DFT results

TaNbAsP [Pmm2] | SevenNet-l3i5 (machine-learned potential) | cell volume V: 135.9 Å³ | number of formula units Z: 2 | volume per atom: 16.98 Å³
BaPbTi₂O₆ [I4mm] | DFT-r2SCAN | cell volume V (20 atoms): 260.4 Å³
Mn₂IrCo₂PtAl₂ [P4̄m2] | SevenNet-0 (machine-learned potential) | cell volume V: 106.1 Å³ | number of formula units Z: 1
MnCr₂SiSe₆ [R3] | MACE-MPA-0 (machine-learned potential) | cell volume V (hexagonal axes): 611.5 Å³ | number of atoms in the cell: 30 | volume per atom: 20.38 Å³
Bi2S3 [R-3m] | PET-OMat-S+D3(BJ) (machine-learned potential) | cell volume V (hexagonal axes, Z = 3): 383.2 Å³
Ag₃Al₅ [Amm2] | BEEF-vdW | cell volume V: 273.8 Å³ | number of formula units Z: 2
Zn7Au2S8 [F-43m] | DFT-r2SCAN | cell volume V: 1374 Å³ | number of atoms in the cell: 68
Ge₂SeTe [Pmn2₁] | r2SCAN+rVV10 | cell volume V: 208.3 Å³ | number of formula units Z: 2 | volume per atom: 26.04 Å³
orthorhombic WP₂ | DFT-PBEsol | cell volume V: 173.9 Å³ | number of atoms in the cell: 12 | volume per atom: 14.49 Å³
Hf₃B₂ [P4/mbm] | HISS | cell volume V (Z = 2): 146.3 Å³
In2BiSe [Fd-3m] | DFT-PBEsol | cell volume V: 1735 Å³ | number of atoms in the cell: 64
TaNb [Pm-3m] | PET-OMAD-S (machine-learned potential) | cell volume V: 35.21 Å³ | number of formula units Z: 1 | volume per atom: 17.61 Å³
RbNaPb₂I₆ [P4/mmm] | DFT (LDA) | cell volume V: 464.2 Å³ | number of formula units Z: 1
CV2 [P-3m1] | PET-MAD-S 1.6 (machine-learned potential) | cell volume V (3 atoms): 32.25 Å³
PdPtAgSn [F-43m] | DFT-r2SCAN | cell volume V: 269.1 Å³ | number of atoms in the cell: 16
SrCaCuO2I2 [P4nc] | r2SCAN+U+rVV10 | cell volume V: 1633 Å³ | number of formula units Z: 10
Cr3Si-type Ti₃Pt | DFT-r2SCAN | cell volume V: 126.7 Å³ | number of formula units Z: 2
Hf₃Zr₂VN₆ [P3m1] | DFT-r2SCAN | cell volume V (Z = 1): 135.4 Å³
RuPtBe₂ [Fm3̄m] | DFT-r2SCAN | cell volume V: 174.6 Å³ | number of atoms in the cell: 16 | volume per atom: 10.91 Å³
Ta₄Mo [I4/m] | DFT-PBEsol | cell volume V (Z = 2): 171.5 Å³ | volume per atom: 17.15 Å³
Hf3Co6Al2 [Im-3m] | DFT-r2SCAN | cell volume V (Z = 4): 615.1 Å³
RbCsAg₄P₂ [I4̄m2] | PET-OMat-S (machine-learned potential) | cell volume V: 539.7 Å³ | number of formula units Z: 2
4H-Si | TPSS | cell volume V: 161.8 Å³ | number of atoms in the cell: 8
PbSiAs₂ [I4̄2d] | DFT-PBEsol | cell volume V: 387.0 Å³ | number of formula units Z: 4 | volume per atom: 24.18 Å³
Gd2MnNi2 [Immm] | DFT-HSE06 (remark: doubtful: it relaxed to a cell whose proportions differ from the given one's by over 8%) | cell volume V: 199.0 Å³ | number of atoms in the cell: 10 | volume per atom: 19.90 Å³
Ga₄PAs₃ [I4̄2m] | PET-OMAD-S (machine-learned potential) | cell volume V: 352.2 Å³ | number of atoms in the cell: 16 | volume per atom: 22.01 Å³
VCu₇Ge₂ [I4/mmm] | DFT-PBEsol | cell volume V (Z = 2): 274.8 Å³ | volume per atom: 13.74 Å³
tetragonal perovskite BaZrS₃ | DFT-HSE06 | cell volume V: 495.8 Å³ | number of atoms in the cell: 20
Ti₂ZnGa₅ [Cmmm] | PET-MAD-S 1.6 (machine-learned potential) | cell volume V (16 atoms): 245.9 Å³
Sn₅S₂Se₃ [C2/m] | DFT-PBE | cell volume V (20 atoms): 543.9 Å³
Ag2CdGeSeTe3 [Ama2] | DFT-PBEsol | cell volume V (Z = 4): 954.4 Å³
YBi₃Ti₃O₁₂ [Pc] | DFT-r2SCAN | cell volume V (Z = 2): 484.1 Å³